Calculated properties

SnGe2Si (space group I-42d) was studied in r2SCAN, where its unit-cell volume equals 394.2 Å³ and its number of atoms in the cell equals 16.

Sr₃CdF₈ (space group Pm3̄m) was studied in PBEsol, where its unit-cell volume (Z = 1) equals 182.8 Å³ and its volume per atom equals 15.23 Å³.

Within PBEsol+D3(BJ), zinc blende gallium phosphide (space group F4̄3m) is found to have a unit-cell volume of 159.6 Å³ and a number of atoms in the cell of 8.

Pb₃S₂Se (space group I4/mmm) was studied in PET-OMAD-S (machine-learned potential), where its unit-cell volume equals 319.7 Å³ and its number of formula units Z equals 2.

Ba4Gd2Co2O11 (space group Cm) was studied in r2SCAN, where its unit-cell volume (Z = 2) equals 637.6 Å³.

MgGa2Se3Te (space group P1) was studied in SevenNet-0+D3(BJ) (machine-learned potential), where its unit-cell volume equals 182.0 Å³ and its number of atoms in the cell equals 7.

TaW₃Se₆Te₂ (space group Pm) was studied in PBE+D3(BJ), where its unit-cell volume (Z = 1) equals 255.6 Å³.

chalcopyrite InGaP₂ was studied in LDA, where its unit-cell volume equals 355.1 Å³ and its number of formula units Z equals 4.

Cu₂Al (space group Cmcm) was studied in PBEsol, where its unit-cell volume equals 147.3 Å³ and its number of formula units Z equals 4.

Within MACE-MPA-0+D3(BJ) (machine-learned potential), HgZn₂S₃ (space group Fdd2) is found to have a unit-cell volume of 2054 Å³ and a number of atoms in the cell of 96.

CdFeO₃ (space group R3) was studied in r2SCAN, where its unit-cell volume (hexagonal axes) equals 340.5 Å³, its number of atoms in the cell equals 30 and its volume per atom equals 11.35 Å³.

Mg₅Pd₅Sb (space group P3m1) was studied in r2SCAN+rVV10, where its unit-cell volume (22 atoms) equals 372.2 Å³.

SrAl₂Ge₂ (space group I4/mmm) was studied in r2SCAN, where its unit-cell volume equals 223.7 Å³ and its number of formula units Z equals 2.

Within PBEsol, ScBr₃ (scandium bromide) (space group P6₃/m) is found to have a unit-cell volume of 261.6 Å³, a number of formula units Z of 2 and a volume per atom of 32.71 Å³.

Within PBEsol, PdNi₂ (space group Immm) is found to have a unit-cell volume of 71.39 Å³, a number of formula units Z of 2 and a volume per atom of 11.90 Å³.

Within r2SCAN, WMoC (space group P3m1) is found to have a unit-cell volume (3 atoms) of 37.45 Å³.

B2 cobalt aluminide (space group Pm3̄m) was studied in PET-OMat (a learned potential that was trained on PBE), at its own relaxed structure and not DFT's, where its unit-cell volume (2 atoms) equals 23.16 Å³.

Ir₃Si (space group I4/mcm) was studied in PET-OMAD-S (machine-learned potential), where its unit-cell volume (Z = 4) equals 217.3 Å³.

Within r2SCAN, Ag₄ScGaB₂S₈ (space group C2) is found to have a unit-cell volume (32 atoms) of 620.3 Å³.

Within HSE06, RuB₂ (ruthenium diboride) (space group Pmmn) is found to have a unit-cell volume of 52.88 Å³ and a number of atoms in the cell of 6.

Sn₂Si₂CGe₃ (space group Amm2) was studied in PBEsol, where its unit-cell volume equals 346.6 Å³ and its number of atoms in the cell equals 16.

Cu₂MnSnS₄ (copper manganese tin sulfide) (space group Fmm2) was studied in HISS, where its unit-cell volume equals 661.4 Å³ and its number of formula units Z equals 4.

BiSbS3 (space group R3m) was studied in LDA, where its unit-cell volume (hexagonal axes, 15 atoms) equals 356.4 Å³ and its volume per atom equals 23.76 Å³.

Within HSE06, Na₃TaS₄ (sodium tetrathiotantalate) (space group I4̄2m) is found to have a unit-cell volume (16 atoms) of 455.0 Å³ and a volume per atom of 28.44 Å³.

Within PET-OMAD-S (machine-learned potential), W₂CrO₉ (space group P3̄m1) is found to have a unit-cell volume of 155.7 Å³ and a number of atoms in the cell of 12.

Rb2CdSi (space group Cmcm) was studied in SevenNet-l3i5 (machine-learned potential), where its unit-cell volume equals 612.5 Å³ and its number of atoms in the cell equals 16.

Within r2SCAN, Mg₃NiSi₄P₈ (space group C2) is found to have a unit-cell volume of 1283 Å³ and a number of atoms in the cell of 64.

La₂Pd₂O₇ (space group Fd3̄m) was studied in HSE06, where its unit-cell volume equals 1140 Å³ and its number of formula units Z equals 8.

IrMoO₅ (space group Amm2) was studied in PBEsol, where its unit-cell volume (14 atoms) equals 181.0 Å³.

half-Heusler YNiSb was studied in r2SCAN+D4, where its unit-cell volume equals 251.3 Å³ and its number of atoms in the cell equals 12.

Cs₂S₅ (dicesium pentasulfide) (space group C2/m) was studied in r2SCAN, where its unit-cell volume (14 atoms) equals 423.4 Å³.

Within r2SCAN, YAc₃P₂N₆ (space group P3̄m1) is found to have a unit-cell volume (Z = 1) of 198.6 Å³.